DFT results

With r2SCAN, we obtain for SnSc₅ (Cmmm) a magnetic moment of 0.47 μB/atom.
Calculations on hexagonal SmO₃H₃ with HSE06+D3 (remark: 4f moments left out) yield a magnetic moment of 0.00 μB/atom.
Calculations on ZnCuS₂O₈ (C2/m) ((001) plane strained biaxially by +2.25%, remaining dimensions unchanged) with PBEsol yield a magnetic moment of 0.08 μB/atom.
With r2SCAN, we obtain for Hg₂CaO₃ (Cmcm) a magnetic moment of 0.00 μB/atom.
With r2SCAN, we obtain for Sn₁₂Ge₄Si (Fd-3m) a magnetic moment of 0.00 μB/atom.
With PBEsol, we obtain for GaNiCo₂ (P4/mmm) a magnetic moment of 0.74 μB/atom.
Calculations on Mn₃LuRa₄O₁₂ (R-3m) with r2SCAN+U yield a magnetic moment of 0.40 μB/atom.
With r2SCAN+rVV10, we obtain for NpCrK₂Se₄ (P2/m) a magnetic moment of 0.88 μB/atom.